- AgBiSF2 (Cmcm, #63), (110) face, 11.0 Å thick film: r2SCAN+D3(BJ) conduction band minimum below the vacuum level 3.22 eV